When VRh2Pt (Amm2) is calculated with DFT-r2SCAN, the ρ × λ (worst axis) is 13.1 ×10⁻¹⁶ Ω m².